DFT results

* orthorhombic AgCo in Amm2, orthorhombic: GGA-PBE (remark: another spin order may be lower) total magnetic moment 1.70 μB per formula unit